DFT results

Compound  Space group  Method  Result
LuTi$_4$C$_2$O$_4$  P2/m  r²SCAN  magnetic moment 0.00 μB per formula unit
Mg$_2$NiCo$_2$Se$_5$  P$\bar{4}$m2  r²SCAN  net magnetic moment 8.0 μB per formula unit